Simulation summary

At the PET-OMat-S (machine-learned potential) level, MnCo₅Ga₂ [I4/mmm] shows a unit cell volume of 188.0 Å³ and a number of atoms in the cell of 16.
According to MACE-MPA-0 (machine-learned potential), Fe3Co2Pd [P-3m1] has a unit cell volume of 75.03 Å³ and a number of formula units Z of 1.
At the DFT-LDA level, AlIn₂GaSe₂S₂ [Cm] (remark: doubtful: it relaxed to a cell whose proportions differ from the given one's by over 8%) shows a unit cell volume of 350.5 Å³ and a number of atoms in the cell of 16.
According to r²SCANh, Ba₄MgSn₁₁O₁₆ [Pm] has a unit cell volume of 624.6 Å³ and a number of formula units Z of 1.